DFT results

* Zr₂MnN (Cmcm): the learned potential PET-OMATPES, at its own relaxed structure and not DFT's MLIP-relaxed volume 16.05 Å³/atom, ML-potential energy of formation for structures optimised with the same potential -1.040 eV per atom, MLIP energy above competing phases (MLIP-relaxed structures) 60 meV/atom
* Na2I (P-3m1): the learned potential PET-MAD, at its own relaxed structure and not DFT's MLIP-relaxed volume 39.09 Å³/atom, ML-potential energy of formation for structures optimised with the same potential -0.833 eV per atom, MLIP energy above competing phases (MLIP-relaxed structures) 160 meV/atom
* TiIr₂Zn (P4/mmm): the learned potential PET-MAD, at its own relaxed structure and not DFT's MLIP-relaxed volume 14.33 Å³/atom, ML-potential energy of formation for structures optimised with the same potential -0.686 eV per atom, MLIP energy above competing phases (MLIP-relaxed structures) 130 meV/atom
* Cr₃VO₅N (P1): the learned potential PET-OMATPES, at its own relaxed structure and not DFT's MLIP-relaxed volume 9.78 Å³/atom, ML-potential energy of formation for structures optimised with the same potential -2.202 eV per atom, MLIP energy above competing phases (MLIP-relaxed structures) 38 meV/atom
* Ba5Mg30P7 (P4/mmm): the learned potential PET-MAD, at its own relaxed structure and not DFT's MLIP-relaxed volume 24.42 Å³/atom, ML-potential energy of formation for structures optimised with the same potential -0.443 eV per atom, MLIP energy above competing phases (MLIP-relaxed structures) 61 meV/atom